First-principles data

| Formula | Symmetry | Method | Remark | Result |
|---|---|---|---|---|
| BiTaC2 | R3m | MACE-MPA-0+D3(BJ) (machine-learned potential) | doubtful: it relaxed to a cell whose proportions differ from the given one's by over 8% | volume of the conventional unit cell (hexagonal axes) 205.4 Å³; number of formula units Z 3 |
| Sn<sub>6</sub>SiGe<sub>3</sub> | R3m | r²SCAN | - | volume of the unit cell (hexagonal axes) 892.6 Å³; number of formula units Z 3 |
| Ca-La-Sn compound CaLaSn<sub>2</sub> | Amm2 | r²SCAN | - | unit cell volume (8 atoms) 250.0 Å³ |
| Ti-V-Pd compound Ti<sub>2</sub>VPd | P4/mmm | r²SCAN | - | volume of the conventional unit cell 61.48 Å³; number of formula units Z 1 |
| titanium cobalt vanadium silicide (Ti<sub>2</sub>CoVSi<sub>2</sub>) | R3m | PBEsol | - | unit cell volume (hexagonal axes, Z = 3) 251.6 Å³; volume per atom 13.98 Å³ |
| magnesium lutetium titanium oxide (MgLu<sub>2</sub>TiO<sub>6</sub>) | P2<sub>1</sub>/c | HSE06 | - | volume of the conventional unit cell (Z = 2) 219.2 Å³ |
| magnesium cadmium mercury telluride (Mg<sub>2</sub>Cd<sub>2</sub>HgTe<sub>5</sub>) | R3m | PET-MAD-S 1.6 (machine-learned potential) | - | volume of the conventional unit cell (hexagonal axes) 1040 Å³; number of formula units Z 3 |
| AgHg2InSeS3 | Cm | PBEsol | - | unit cell volume 406.3 Å³; number of atoms in the cell 16 |